ZnIr2S4 (space group Fd-3m) was studied in r2SCAN shifted to the HSE06 gap, where its 589 nm absorption coefficient due to k-conserving transitions equals 0.00 per μm and its ideal solar cell efficiency η (thickness L = 0.5 μm, direct absorption) equals 18.7 %.
Within r2SCAN shifted to the HSE06 gap, AgFeCr4Se8 (space group F-43m) is found to have a 589 nm absorption coefficient due to k-conserving transitions of 29 per μm and an ideal solar cell efficiency η (thickness L = 0.5 μm, direct absorption) of 11.7 %.
Within r2SCAN shifted to the HSE06 gap, CsCl-type caesium auride is found to have a 589 nm absorption coefficient due to k-conserving transitions of 4.1 per μm and an ideal solar cell efficiency η (thickness L = 0.5 μm, direct absorption) of 14.3 %.
Within r2SCAN+rVV10 shifted to the HSE06 gap, barium silver arsenide (Ba₂AgAs) (space group Fm-3m) is found to have a 589 nm absorption coefficient due to k-conserving transitions of 29 per μm and an ideal solar cell efficiency η (thickness L = 0.5 μm, direct absorption) of 11.0 %.
Within r2SCAN+rVV10 shifted to the HSE06 gap, As₂Ca₄Se (space group Fd-3m) is found to have a 589 nm absorption coefficient due to k-conserving transitions of 0.097 per μm and an ideal solar cell efficiency η (thickness L = 0.5 μm, direct absorption) of 7.0 %.
Ca₃NP (space group Pm-3m) was studied in r2SCAN shifted to the HSE06 gap, where its 589 nm absorption coefficient due to k-conserving transitions equals 3.2 per μm and its ideal solar cell efficiency η (thickness L = 0.5 μm, direct absorption) equals 27.5 %.
spinel MnCr2S4 (space group Fd-3m) was studied in r2SCAN shifted to the HSE06 gap, where its 589 nm absorption coefficient due to k-conserving transitions equals 0.00 per μm and its ideal solar cell efficiency η (thickness L = 0.5 μm, direct absorption) equals 9.0 %.
Within r2SCAN shifted to the HSE06 gap, thiospinel CoRh2S4 (space group Fd-3m) is found to have a 589 nm absorption coefficient due to k-conserving transitions of 81 per μm and an ideal solar cell efficiency η (thickness L = 0.5 μm, direct absorption) of 27.9 %.